Co₂ZnGa₅ in P4₂/m
functional: r2SCAN + spin-orbit coupling
orbital magnetic moment of cobalt with spins along c: 0.016 μ_B
orbital moment of Co for a-axis magnetisation: 0.019 μ_B

TiPdAuZn in F-43m
functional: r2SCAN
calculated band gap: 0.0 eV

La₂Ru₂Si₂C in C2/m
functional: r2SCAN
mean atoms-in-molecules (AIM) charge on La: 1.54 e
mean atoms-in-molecules (AIM) charge on Ru: -0.74 e
mean atoms-in-molecules (AIM) charge on Si: -0.24 e
mean atoms-in-molecules (AIM) charge on C: -1.13 e

NbMo3 in P42/mmc
functional: PBEsol
lowest q = 0 optical phonon frequency ν_opt (minus sign if imaginary): 114.5 cm-1
phonon-induced electrical resistivity parallel to the basal plane at 300 K: 34.35 μΩ cm
e-ph resistivity at 300 K (I ∥ c): 34.19 μΩ cm
electronic mean free path at T = 300 K: 3.720 nm

Tl₃FeF₆ in P2₁/c
functional: r2SCAN+U
first-neighbor distance r(Fe–F): 1.95 angstrom
first-neighbor distance r(Tl–F): 2.69 angstrom

CuGaF4 in P-43m, at 4 GPa
functional: r2SCAN
DOS within ~0.2 eV of E_F: 1.234 states/eV per atom

MgBeSi2As4 in I-4
functional: r2SCAN
cell parameter a: 5.577 angstrom
c-axis lattice parameter: 10.88 angstrom
density: 3.819 g/cm³
mean nearest-neighbour distance: 2.355 angstrom

V₂O₂(OH)₃ in Cm
functional: HSE06
calculated band gap: 2.6 eV

SnF₄ in I4/mmm, substitutional Ni impurity at the Sn site
functional: r2SCAN+rVV10 with HSE06 band edges
zero-phonon line for electron capture in charge state 0: 3.44 eV
relaxation energy E_rel (electron capture, initial charge 0): 0.87 eV
average phonon energy ⟨ħω⟩ for electron trapping at a defect of charge 0: 64 meV
Huang–Rhys factor (lower bound) for electron capture in the 0 charge state: 13.7
classical nonradiative multiphonon (NMP) barrier for electron capture in charge state 0: 1.89 eV
PL peak position for radiative electron capture by the 0 charge state: 2.57 eV

RbBe₂(BO₃)F₂ in R32
functional: r2SCAN
electron DOS effective mass: 0.55 m₀
conduction-band effective DOS at 300 K: 1e+19 cm⁻³
energy offset of the second conduction band from the first: 1.97 eV
hole eff. mass: 3.6 m₀
valence-band density-of-states effective mass: 7.3 m₀
N_V (300 K): 5e+20 cm⁻³

Ca3AuGa3 in C2/m
functional: r2SCAN
Ca 3d contribution to N(E_F) in states per eV per Ca atom: 0.50
Au 5d contribution to N(E_F) in states per eV per Au atom: 0.11
Ga 4s contribution to N(E_F) in states per eV per Ga atom: 0.034
Ga 4p contribution to N(E_F) in states per eV per Ga atom: 0.86

Cs₂CaCuBr₅ in Cmc2₁
functional: r2SCAN+rVV10 shifted to the HSE06 gap
static refractive index n(0): 1.74
high-frequency dielectric constant: 3.03
refractive index n (λ = 589 nm): 1.77
Δn(λ → ∞): 0.027
birefringence (λ = 589 nm): 0.033
ν_d: 34

TaTi₃Mo₄ in Pmmm
functional: r2SCAN
volume: 16 Å3/atom

Cs3Ag2CdCl9 in P-3m1
functional: r2SCAN+rVV10
imaginary part of the dielectric constant due to interband transitions at 3 eV: 0.06
imaginary part of the dielectric constant due to interband transitions at 5 eV: 1.1

Ca₂Sb₂O₂Se₃ in C2/m, holes in the valence band
functional: r2SCAN + spin-orbit coupling
remark: The undoped crystal's own electrons and holes change the coefficient by 10 μV/K or more up to 10¹⁸ per cm³ at 600 K and up to 10¹⁹ at 900 K, and the second set's often at heavier doping and lower temperature too. Those values hang on the gap, and on giving electrons and holes the same relaxation time. r2SCAN usually makes a gap too narrow. HSE06 gives these bands a gap of 0.63 eV
thermopower S with 1e+18 carriers/cm³ at 900 K: 30 uV/K
thermopower S with 1e+19 carriers/cm³ at 900 K: 231 uV/K
thermopower S with 1e+20 carriers/cm³ at 900 K: 170 uV/K

Sc₄Mg₃Hf in P4/mmm
functional: r2SCAN
volume: 23 Å3/atom

Y₂AlH₂ in Cmcm
functional: r2SCAN
density: 3.89 g/cm³
energy relative to the most stable decomposition products: 133 meV/atom
cohesive energy: 3.84 eV per atom
D(E_F): 0.27 per eV per atom

Ba₃Ir₂O₉ in R-3c
functional: r2SCAN
square root of the per-axis mean-square displacement (MSD) of Ba at 0 K: 0.039 angstrom
square root of the per-axis mean-square displacement (MSD) of Ir at 0 K: 0.029 angstrom
square root of the per-axis mean-square displacement (MSD) of O at 0 K: 0.059 angstrom

CuZn₂WO₆ in P1
functional: r2SCAN
energy above the convex hull: 84 meV/atom
cohesive energy: 4.87 eV per atom
density: 7.15 g/cm³
formation energy with SOC: -1.677 eV per atom

La₂InGaO₆ in P2₁/c
functional: r2SCAN + spin-orbit coupling
valence-band spin splitting: 0.00 meV
spin-splitting coefficient α_VB: 0.00 eV Å
CB spin splitting: 0.00 meV
spin-splitting coefficient α_CB: 0.00 eV Å

YAgF₄ in I4₁/amd
functional: HSE06
calculated band gap: 4.7 eV

Y₂CoGa₈ in P4/mmm
functional: r2SCAN
remark: without LO-TO splitting
top zone-centre optical mode: 250 cm-1

ferroelectric orthorhombic ZrO₂ (110)/cubic InP (110)
functional: r2SCAN+rVV10 with HSE06 band edges
VBM of ZrO₂ relative to InP: -2.86 eV
CBM of ZrO₂ relative to InP: 1.26 eV

L10 FePt, under uniaxial strain of +2% in the [100] direction
functional: MEAM (force field)
lowest q = 0 optical phonon frequency ν_opt (minus sign if imaginary): 176.8 cm-1

YAgP₂S₆ in P-31c
functional: r2SCAN+rVV10
hole effective mass m_h* in the (001) plane: 2.5 m₀
c-axis hole effective mass: 3.2 m₀

Cu3(PO4)2 in P21/c
functional: HSE06
calculated minimum direct band gap: 3.87 eV
density: 4.58 g/cm³

BaSeSO₆ in R3
functional: rVV10
density: 2.886 g/cm³
mean nearest-neighbour distance: 1.695 angstrom
cell parameter a: 6.387 angstrom
average nearest-neighbor distance around S (CN = 3): 1.474 angstrom
average nearest-neighbor distance around Se (CN = 3): 1.676 angstrom

Ta₄ReC₄ in I4/m
functional: phonons alone in r2SCAN, at 300 K
electron λ_mfp (300 K, r2SCAN): 3.6 nm

Y8Bi2Te3S3 in C2/m
functional: r2SCAN
average nearest-neighbor distance around Te (CN = 6): 3.088 angstrom
average nearest-neighbor distance around S (CN = 6): 2.924 angstrom

Ba₆Ge₂NF in P2₁/c
functional: r2SCAN+rVV10
hydrostatic pressure coefficient of the energy gap: -47.2 meV/GPa
calculated band-gap deformation potential dE_g/d ln V: 1.65 eV
calculated logarithmic volume derivative of the minimum direct bandgap: 1.94 eV
bulk modulus: 34.9 GPa

HfNAt in Pmmn, nanosheet, 1-layer-thick film
functional: r2SCAN+rVV10
E_vac − E_VBM: 5.3 eV

Mg₃Hg₂Se₅ in I-4m2
functional: HSE06 + spin-orbit coupling
S_undoped(900 K) with DOS scattering: -747 uV/K